m-zirconium dioxide, K interstitial by HSE06 hybrid DFT (remark: further charges may be stable) => (+1/0) donor level above the valence band 4.80 eV, (+1/0) donor level below the conduction band 0.46 eV
ordered Hf₀.₅Zr₀.₅O₂ (Pc), complex formed by an Y atom occupying a Hf lattice site and a Mg atom occupying a Hf lattice site, ordered arrangement of the alloy atoms by r2SCAN meta-GGA (remark: Mg_Hf–Y_Hf can rearrange into a lower defect) => (0/-1) acceptor level above the valence band 0.24 eV
scrutinyite-type tin dioxide, Nb atom occupying a Sn lattice site by r²SCAN with HSE06 band edges (remark: further charges may be stable) => (+1/0) donor level above the valence band 3.11 eV, (+1/0) donor level below the conduction band 0.02 eV
rh-indium(III) oxide, Zr atom occupying an In lattice site by HSE06 hybrid DFT => (+1/0) donor level above the valence band 2.72 eV, (+1/0) donor level below the conduction band 0.02 eV
ZnTaO3F (P-1), Eu on Zn's site by r²SCAN with HSE06 band edges => (+2/+1) double donor level above the valence band 0.85 eV, (+2/+1) double donor level below the conduction band 5.12 eV, (+1/0) donor level above the valence band 3.72 eV, (+1/0) donor level below the conduction band 2.26 eV
B21 Cs1 Na8 O36 (I4̄), Gd atom occupying a Na lattice site, Wyckoff site 8g, x = 0.17, y = 0.21, z = 0.26 by DD-RSH-CAM (remark: further charges may be stable; 4f levels left out) => (+2/+1) double donor level above the valence band 7.27 eV, (+2/+1) double donor level below the conduction band 2.38 eV, (+1/0) donor level above the valence band 8.14 eV, (+1/0) donor level below the conduction band 1.51 eV
monoclinic hafnia, complex formed by a H interstitial and a F atom occupying an O lattice site by r2SCAN meta-GGA => (+2/0) transition level above the valence band 2.96 eV, (0/-2) transition level above the valence band 4.71 eV
amorphous Si3N4, La on Si's site, mean over sites by HSE06 hybrid DFT (remark: this method failed its lab check in oxides; a learned potential made the glass; the carrier often lies away from the defect) => (0/-1) acceptor level above the valence band 0.82 eV, (0/-1) acceptor level below the conduction band 3.39 eV
wurtzite aluminum nitride (P6₃mc), C atom occupying an Al lattice site by r²SCAN with HSE06 band edges => (+1/0) donor level above the valence band 3.89 eV, (+1/0) donor level below the conduction band 1.71 eV, (0/-1) acceptor level above the valence band 4.13 eV, (0/-1) acceptor level below the conduction band 1.46 eV
PtTeSe4 (C2/m), Al on Te's site by HSE06 hybrid DFT => (0/-1) acceptor level above the valence band 0.00 eV, (0/-1) acceptor level below the conduction band 0.43 eV
dicalcium hexaborate (P2₁/c), Ca vacancy, 4e site (0.03, 0.01, 0.28) by HSE06 hybrid DFT (remark: further charges may be stable) => (+2/0) transition level above the valence band 0.89 eV, (+2/0) transition level below the conduction band 6.63 eV, (0/-1) acceptor level above the valence band 1.10 eV, (0/-1) acceptor level below the conduction band 6.42 eV, (-1/-2) double acceptor level above the valence band 1.43 eV, (-1/-2) double acceptor level below the conduction band 6.09 eV
dysprosia (Ia3̄), Mo interstitial by r²SCAN with HSE06 band edges (remark: further charges may be stable; 4f levels left out) => (+3/+2) triple donor level above the valence band 2.88 eV, (+3/+2) triple donor level below the conduction band 2.60 eV, (+2/+1) double donor level above the valence band 3.12 eV, (+2/+1) double donor level below the conduction band 2.37 eV, (+1/0) donor level above the valence band 4.15 eV, (+1/0) donor level below the conduction band 1.33 eV
non-crystalline Ti₃₃.₃₃O₆₆.₆₇ (at.%), Na interstitial, site-averaged by HSE06 hybrid DFT (remark: this method failed its lab check; a learned potential made the glass; the carrier often lies away from the defect) => (+1/0) donor level above the valence band 3.55 eV, (+1/0) donor level below the conduction band 0.69 eV
tungsten dinitride (Fd3̄m), vanadium atom occupying a W lattice site by r²SCAN with HSE06 band edges => (0/-1) acceptor level above the valence band 0.57 eV, (0/-1) acceptor level below the conduction band 0.80 eV
SrMgB2O5 (P21/c), interstitial H by HSE06 hybrid DFT => (+1/-1) transition level above the valence band 3.79 eV, (+1/-1) transition level below the conduction band 2.83 eV
Ag5 K1 S3 (P6̄2c), Cd atom occupying an Ag lattice site, site multiplicity 6, Wyckoff letter h, frac. coords 0.36 0.36 0.25 by r²SCAN with HSE06 band edges => (+1/0) donor level above the valence band 1.18 eV, (+1/0) donor level below the conduction band 0.03 eV
MgZnSe2 (P3m1), Se on Zn's site by HSE06 hybrid DFT => (+2/+1) double donor level above the valence band 0.31 eV, (+2/+1) double donor level below the conduction band 2.46 eV, (+1/0) donor level above the valence band 0.69 eV, (+1/0) donor level below the conduction band 2.08 eV, (0/-2) transition level above the valence band 2.02 eV, (0/-2) transition level below the conduction band 0.75 eV
non-crystalline Na₂₂.₂₂Si₂₂.₂₂O₅₅.₅₆ (at.%), vanadium atom occupying a Si site, site-averaged by r2SCAN meta-GGA (remark: the same calculation in HSE06 failed its lab check; a learned potential made the glass) => (+1/0) donor level above the valence band 1.15 eV, (0/-1) acceptor level above the valence band 3.05 eV, (-1/-2) double acceptor level above the valence band 4.34 eV
AlTaO4 (Pbcn), interstitial Ta by HSE06 hybrid DFT (remark: further charges may be stable) => (0/-1) acceptor level above the valence band 4.12 eV, (0/-1) acceptor level below the conduction band 0.84 eV
chalcopyrite ZnSiP2 (I-42d), Li on Zn's site by r²SCAN with HSE06 band edges => (0/-1) acceptor level above the valence band 0.04 eV, (0/-1) acceptor level below the conduction band 1.94 eV
Hg3 Rb2 S4 (Ibam), S on the Hg site, Wyckoff site 8g, x = 0, y = 0.34, z = 0.25 by r²SCAN+rVV10 with HSE06 band edges (remark: further charges may be stable; From another starting structure this defect rearranged the whole cell, so a lower form exists, its energies are upper limits, and its levels may be wrong) => (+2/+1) double donor level above the valence band 0.68 eV, (+2/+1) double donor level below the conduction band 2.05 eV, (+1/0) donor level above the valence band 1.06 eV, (+1/0) donor level below the conduction band 1.67 eV
Ba1 O8 P2 Zn2 (P2₁/c), Ba self-interstitial by r²SCAN with HSE06 band edges (remark: further charges may be stable) => (+2/+1) double donor level above the valence band 4.18 eV, (+2/+1) double donor level below the conduction band 1.93 eV
titanite (calcium titanium silicate) (C2/c), Ca vacancy by r²SCAN with HSE06 band edges => (+1/-1) transition level above the valence band 1.21 eV, (+1/-1) transition level below the conduction band 3.48 eV, (-1/-2) double acceptor level above the valence band 1.26 eV, (-1/-2) double acceptor level below the conduction band 3.43 eV
Ca1 S4 Sc2 (Pnma), La atom occupying a Ca lattice site by HSE06 hybrid DFT => (+1/0) donor level above the valence band 2.24 eV, (+1/0) donor level below the conduction band 0.03 eV